* tetragonal HgCd3Te4 [I-42m, No. 121]: DFT (PBEsol) volume of the unit cell 548.9 Å³, number of atoms in the cell 16
* orthorhombic HgAt2 [Cmc2_1, No. 36]: PET-MAD-S 1.6+D3(BJ) (machine-learned potential) (remark: doubtful: it relaxed to a cell whose proportions differ from the given one's by over 8%) volume of the unit cell (12 atoms) 515.8 Å³
* tetragonal Cs2ReClF5 [I4mm, No. 107]: DFT (r2SCAN) volume of the unit cell (Z = 2) 407.3 Å³
* rhombohedral Sc4RhAu2Ga [R-3m, No. 166]: DFT (PBEsol) volume of the unit cell (hexagonal axes) 435.2 Å³, number of formula units Z 3
* HfSe2 [P21/c]: PBE+D3(BJ) volume of the unit cell 268.0 Å³, number of atoms in the cell 12
* alpha-KHF2: DFT (PBEsol) volume of the unit cell (16 atoms) 213.1 Å³
* SrMg2InSn [I4mm]: SCAN volume of the unit cell (Z = 2) 275.1 Å³, volume per atom 27.51 Å³
* orthorhombic TiMoN [Imma, No. 74]: DFT (PBEsol) volume of the unit cell (12 atoms) 141.5 Å³
* monoclinic SrCaMg4P2As2 [Cm, No. 8]: vdW-DF volume of the unit cell 490.7 Å³, number of formula units Z 2, volume per atom 24.54 Å³
* tetragonal BaAg2S2 [I4/mmm, No. 139]: DFT (r2SCAN) volume of the unit cell (10 atoms) 227.1 Å³, volume per atom 22.71 Å³
* MgSnZn2O4 [Imm2]: SevenNet-0+D3(BJ) (machine-learned potential) volume of the unit cell 240.7 Å³, number of formula units Z 2
* monoclinic Sn2Ge2SeSTe2 [Pm, No. 6]: DFT (r2SCAN) volume of the unit cell (8 atoms) 220.9 Å³, volume per atom 27.62 Å³